C12H8O3 (P-1) / r²SCAN+rVV10 shifted to the HSE06 gap / refractive index at 589 nm (at 24° from b) 1.53 / refractive index at 589 nm (at 28° from a) 2.03 / refractive index at 589 nm (at 48° from c) 2.28